Calculated properties

TiMoPt2Al4 [Pmmm] / r²SCAN+SOC / atomic volume: 15 Å3/atom